Calculated properties

compound	symmetry	theory	result
Cd3PbSTe3	P3m1	DFT-LDA	calculated lowest direct bandgap 0.392 eV
Pd2SnSi	#26	r2SCAN meta-GGA	mean atomic volume 17.3 Å3/atom
TiW2CN2	#8	HSE06 hybrid DFT	ΔH_f -0.80 eV/atom
BaSi2O5	Pnma	PBE0	calculated minimum vertical gap between the valence and conduction bands 7.51 eV